First-principles data

crystal; symmetry; case; theory; result
Sr3AgF7; Cmcm, No. 63; -; r2SCAN; "distance to the convex hull 108 meV/atom; cohesive energy Ec 4.88 eV atom⁻¹; crystallographic density Dx 4.55 g/cm³"
Ag10Si3S11; P-1; Al on Si's site, site 2i at 0.19 0.18 0.06; r2SCAN with HSE06 band edges; "E(0/-) - E_VBM 0.16 eV; E_CBM - E(0/-) 1.85 eV"